First-principles data

[DFT-r2SCAN] Ba12Sr6Mg (R-3): G = 4.2 GPa, elastic modulus = 10.9 GPa, Poisson's ratio = 0.30, theoretical density = 3.07 g/cm³, bulk modulus of elasticity = 9.0 GPa, A^U = 1.7
[r2SCAN+rVV10 with HSE06 band edges] ordered CdTe₀.₂₅Se₀.₇₅ (No. 25), Cr replacing Cd, site 2h at 0.5 0.26 0.54: zero-phonon line (ZPL) for electron capture at q = +1 = 0.86 eV, Franck–Condon shift for electron capture at charge +1 = 0.30 eV, mean energy of the phonons coupled to electron capture by a center of charge +1 = 20 meV, lower bound to the Huang-Rhys S factor for electron capture at a centre in charge state +1 = 14.9, classical CC-diagram barrier to nonradiative electron trapping by a defect of charge +1 = 0.27 eV, free-to-bound emission peak (radiative electron capture, initial q = +1) = 0.56 eV
[r2SCAN+U] Cs₃MoF₈ (No. 121): m_e* in the ab plane = 4.3 mₑ, electron effective mass along the c axis = 3.1 mₑ
[DFT-r2SCAN] NiPd₅Al₆ (No. 71): spectral width of the indefinite-permittivity range = 0.00 eV, avg. Im ε_inter for λ from 800 to 2500 nm = 5.7
[r2SCAN+rVV10] NaMgSnCl₆ (No. 163): energy above hull (E_hull) = 76 meV/atom, energy of cohesion = 3.29 eV per atom, theoretical density = 2.82 g/cm³, formation energy with SOC = -1.698 eV per atom
[r2SCAN+rVV10] hexagonal Ge₂Sb₂Te₅ (No. 164): theoretical density = 6.34 g/cm³, formation energy ΔE_cp relative to the most competing phases = 17 meV/atom, energy of cohesion = 3.00 eV per atom [observed: density = 6.441 g/cm³ (trigonal, X-ray density)]
[r2SCAN+rVV10] cubic TiN (100)/tetragonal InGaSb₂ (001) [zincblende (100)] junction (remark: this method failed a lab check: work of separation): work of separation = 0.756 J m-2
[DFT-HSE06] KAlF₂Cl₂ (No. 123): computed smallest valence-to-conduction band gap at the same k-point = 6.921 eV
[DFT-PBEsol] LuAu3 (Pmmn): bulk modulus B = 135 GPa
[DFT-r2SCAN] Cs₂Pt₃O₈ (No. 12): Pt-site μ_spin magnitude (incl. SOC) = 0.20 Bohr magnetons
[DFT-r2SCAN] V₂Mn₃Si (No. 65): density of states at the Fermi level = 0.33 per eV per atom
[DFT-r2SCAN] Fr₃Rb₂AtO₆ (No. 12): average Bader volume per Fr atom = 37.4 Å^3, average Bader volume per Rb atom = 26.1 Å^3, average Bader volume per At atom = 11.8 Å^3, average Bader volume per O atom = 16.9 Å^3
[DFT-r2SCAN] langasite-type La₃Ga₅ZrO₁₄: ratio of bulk modulus to shear modulus = 2.81, compressional wave velocity = 5.84 km/s, shear sound velocity = 2.87 km/s, Debye velocity = 3.22 km/s, T_D = 403 K, lower limit of lattice thermal conductivity = 1.1 W/(m K)
[DFT-r2SCAN] K(IF₅)₂(HF₂) (No. 140): G = 7.2 GPa, elastic modulus = 19.3 GPa, Poisson's ratio = 0.34, theoretical density = 3.40 g/cm³, bulk modulus of elasticity = 19.7 GPa, A^U = 0.16
[DFT-r2SCAN] Ni3VTe2Se2 (Cmm2), (110) surface, ending in Ni over Te and, on the other side, ending in Te over Se: average surface energy of the two slab faces = 0.23 J m-2, mean surface stress (f_xx + f_yy)/2 (tension positive) = 0.2 N/m
[DFT-r2SCAN] La8Rh2Ir3 (C2/m): density of states at the Fermi energy including spin-orbit interaction = 0.62 per eV per atom, atomisation energy per atom including spin-orbit effects = 5.32 eV per atom
[DFT-HSE06] AgCuAs2Se4 (Fmm2): computed E_g = 0.00 eV
[DFT-r2SCAN] Pd₂Cu (No. 194): unscreened intraband plasma energy = 4.33 eV, minimum unscreened plasma energy over polarizations = 3.49 eV, LSPR quality factor −ε′/ε″ (λ = 633 nm) = 0.41, percentage of solar radiation absorbed by an opaque slab = 34 %, luminous transmittance T_lum for a 10 nm thin film = 25 %, spectral width of the indefinite-permittivity range = 0.00 eV
[DFT-r2SCAN] Ba2AgAl7 (P-4m2): G = 32.0 GPa, elastic modulus = 80.4 GPa, Poisson's ratio = 0.26, theoretical density = 4.02 g/cm³, bulk modulus of elasticity = 54.6 GPa, A^U = 0.22
[DFT-r2SCAN] Ba₃Cu₂Ga₂ (No. 12): unscreened intraband plasma energy = 2.15 eV, minimum unscreened plasma energy over polarizations = 1.79 eV, lowest volume plasmon energy E_p = 9.38 eV, LSPR quality factor −ε′/ε″ (λ = 633 nm) = 0.34, percentage of solar radiation absorbed by an opaque slab = 46 %, luminous transmittance T_lum for a 10 nm thin film = 40 %
[DFT-r2SCAN] Yb₄Ge₃O₉F₆ (No. 63): d_NN(Ge–O) = 1.73 Å, d_NN(Yb–F) = 2.16 Å, d_NN(Yb–O) = 2.16 Å
[DFT-r2SCAN] ScCuGe (No. 194): volume per atom = 16.5 Å³ per atom
[DFT-r2SCAN] La₃₂O₃₁Se₈S₁₆F (No. 25), no spin: theoretical density = 5.61 g/cm³, energy of cohesion = 6.36 eV per atom
[r2SCAN+U] Al₄Cr₂O₉ (No. 165), (011̄1) slab, terminated by a half layer of O, with Al, a half layer of O and O beneath: on-site magnetic moment μ of the outermost Cr atoms = 2.33 Bohr magnetons